Simulation summary

rhombohedral AgReF6 (space group R-3); r²SCAN; ΔHf -2.09 eV/atom
tetragonal Hf2CrRh (space group P4/mmm); PBEsol; electronic DOS in a window of about ±0.2 eV centered on the Fermi energy 0.738 states/eV per atom; average Fermi velocity 3.025 10⁵ m/s; spin polarization P close to the Fermi level -42.98 %; largest on-site spin moment 0.988 μ_B